formula & space group & theory & result \\
\hline
tetragonal ZrGaSi$_2$ (zirconium gallium silicide) & I4/mmm, no. 139 & r²SCAN & unit-cell volume (Z = 2) 129.0 Å³; volume per atom 16.12 Å³ \\
Y3B & Pmma & r²SCAN & unit-cell volume 1244 Å³; number of atoms in the cell 48 \\
rhombohedral K$_2$Rb$_2$CdP$_2$ (potassium rubidium cadmium phosphide) & R3m, no. 160 & PET-OMat-S (machine-learned potential) & unit-cell volume (hexagonal axes) 825.6 Å³; number of formula units Z 3; volume per atom 39.31 Å³ \\
cubic Mo-Cu-Pt compound Mo$_6$CuPt & Pm$\bar{3}$, no. 200 & MACE-MPA-0 (machine-learned potential) & unit-cell volume (Z = 1) 123.6 Å³ \\
cubic MgS (magnesium sulfide) & F$\bar{4}$3m, no. 216 & PET-OMat-S (machine-learned potential) & unit-cell volume 184.8 Å³; number of formula units Z 4 \\
orthorhombic AgGaSeTe & I2$_1$2$_1$2$_1$, no. 24 & r²SCAN & unit-cell volume (16 atoms) 443.2 Å³; volume per atom 27.70 Å³ \\
tetragonal Co$_2$NbSi$_3$ (cobalt niobium silicide) & P$\bar{4}$m2, no. 115 & HSE & unit-cell volume 82.03 Å³; number of formula units Z 1; volume per atom 13.67 Å³ \\
tetragonal GeSbV & P4/nmm, no. 129 & r²SCAN & unit-cell volume 103.7 Å³; number of formula units Z 2 \\
hexagonal Hf-Zr-Al compound HfZrAl$_4$ & P6$_3$mc, no. 186 & r²SCAN & unit-cell volume 208.0 Å³; number of atoms in the cell 12; volume per atom 17.33 Å³ \\
YCu$_{2}$BS$_{4}$ & I$\bar{4}$2m, No. 121 & r²SCAN & unit-cell volume 262.4 Å³; number of atoms in the cell 16 \\
hexagonal Sc-Pt-Pb compound ScPt$_2$Pb & P6$_3$/mmc, no. 194 & r²SCAN & unit-cell volume 156.2 Å³; number of formula units Z 2 \\
β-cristobalite silica & I$\bar{4}$2d, no. 122 & non-SCC DFTB (tight binding) & unit-cell volume (12 atoms) 169.0 Å³; volume per atom 14.08 Å³ \\